| crystal | space group | theory | specific heat capacity at constant volume cV (T = 298 K) [J/(g K)] |
|---|---|---|---|
| Ba2HfO2S2 | No. 139 | r2SCAN | 0.286 |
| Ti(IO3)4 | P-1 | r2SCAN+rVV10 | 0.433 |
| LiSbS2 | C2/c | r2SCAN | 0.485 |
| CoTaTe2 | No. 156 | r2SCAN+rVV10 | 0.190 |
| elpasolite Rb2NaFeF6 | - | r2SCAN+U | 0.609 |
| Zn2PN3 | Cmc21 | r2SCAN | 0.487 |
| Ca2SnI6 | No. 162 | r2SCAN+rVV10 | 0.229 |
| CuFeAlO4 | No. 4 | r2SCAN+U | 0.610 |
| BaTa2O6 | No. 12 | r2SCAN | 0.289 |
| K2CuTaSe4 | No. 70 | r2SCAN+rVV10 | 0.299 |
| YAlSe3 | No. 6 | r2SCAN+rVV10 | 0.328 |
| LaCoSeO6 | No. 149 | r2SCAN+U | 0.428 |
| TaNbV2O6 | No. 146 | r2SCAN+U | 0.410 |
| Mg3Nb2O8 | No. 64 | r2SCAN | 0.617 |
| K4BeP2 | No. 166 | r2SCAN+rVV10 | 0.701 |
| ZnIn2Te2S2 | No. 1 | r2SCAN+rVV10 | 0.268 |
| MgCo2(PO4)2 | P21/c | r2SCAN+U | 0.650 |
| SrTi2O5 | C2 | r2SCAN | 0.577 |
| SrMg2F6 | P-31m | r2SCAN | 0.750 |
| KErO2 | R-3m | r2SCAN | 0.359 |
| Zn4B6O12Se | I-43m | r2SCAN | 0.553 |
| SrSbO2F | No. 11 | r2SCAN | 0.405 |
| Na2S4O6·2H2O | No. 5 | r2SCAN | 0.954 |
| Pb2ZrTiO6 | No. 99 | r2SCAN | 0.315 |
| USb2O6 | No. 12 | r2SCAN+rVV10 | 0.307 |
| CuZn2AlS4 | No. 121 | r2SCAN | 0.504 |
| MoF5 | No. 57 | r2SCAN+U+rVV10 | 0.627 |
| titanite-type CaSi2O5 | - | r2SCAN | 0.717 |
| K3(CO3)F | No. 167 | r2SCAN | 0.784 |
| ZnSc2S4 | Fd-3m | r2SCAN | 0.554 |
| Au3F8 | P21/c | r2SCAN+rVV10 | 0.311 |
| KVO2(SeO4)·3H2O | No. 4 | r2SCAN | 0.837 |